{"formula": "TeO3", "sg": "C2/m", "case": "holes", "xc": "r2SCAN+SOC", "Seebeck coefficient at 900 K (doping 1e+18 per cm³) [μV/K]": 892, "Seebeck coefficient at 900 K (doping 1e+19 per cm³) [μV/K]": 694, "Seebeck coefficient at 900 K (doping 1e+20 per cm³) [μV/K]": 496, "Seebeck coefficient at 900 K (doping 1e+21 per cm³) [μV/K]": 299}
{"formula": "cubic Cs₂B₁₂H₁₂", "sg": "Fm3̄", "case": "300 K", "xc": "r2SCAN", "cubic forces at classical thermal displacements percent of harmonic": 16}
{"formula": "rhombohedral Ag₆TeS₆", "sg": "R3̄m", "xc": "PBEsol", "elastic Debye temperature [K]": 187.6}
{"formula": "TaTi3Se6Te2", "sg": "P-6m2", "xc": "LDA", "density of states within about 0.4 eV of the Fermi level [states/eV per atom]": 0.692}